Crystal	Symmetry	System	Method	Binding energy (positive if they attract) (F_O(+1) + P_Si(+1) → F_O–P_Si(+2)) [eV]	Binding energy (positive if they attract) (F_O(-1) + P_Si(+1) → F_O–P_Si(0)) [eV]	Binding energy (positive if they attract) (F_O(-1) + P_Si(-1) → F_O–P_Si(-2)) [eV]
Si2N2O	Cmc21	F on O's site next to P on Si's site	r2SCAN	-1.29	2.12	0.96